Task: estimate the GGA-PBEsol result for TaMoCo4Al2 (P4/mmm).
Answer: volume of the unit cell (8 atoms) 100.2 Å³

Task: estimate the r²SCAN result for Mn10Sn3Si3 (P-62m).
Answer: unit cell volume (16 atoms) 241.0 Å³